First-principles data

(Al2O3)0.333(GeO2)0.667 glass
functional: r2SCAN+rVV10
remark: a learned potential made the glass
average Z*(Al): 2.86 e
average Z*(Ge): 3.37 e
average Z*(O): -1.78 e

amorphous Ni68Ti12Ta11N9
functional: DFT-r2SCAN
remark: a learned potential made the glass
phonon heat capacity C_v(100 K) in the harmonic approximation: 0.197 J/g·K
phonon heat capacity C_v(150 K) in the harmonic approximation: 0.264 J/g·K
phonon heat capacity C_v(200 K) in the harmonic approximation: 0.301 J/g·K
phonon heat capacity C_v(250 K) in the harmonic approximation: 0.322 J/g·K
phonon heat capacity C_v(300 K) in the harmonic approximation: 0.336 J/g·K
phonon heat capacity C_v(400 K) in the harmonic approximation: 0.351 J/g·K